Calculated properties

Within optB88-vdW, 2H-tantalum(IV) selenide is found to have an interlayer sliding barrier of 2.07 meV/Å^2 and a barrier height for layer gliding (at the higher-barrier gap where there are two) of 2.07 meV/Å^2. Within rev-vdW-DF2, Bi2OS2 (P4/nmm) is found to have an interlayer sliding barrier of 15.99 meV/Å^2 and a barrier height for layer gliding (at the higher-barrier gap where there are two) of 15.99 meV/Å^2.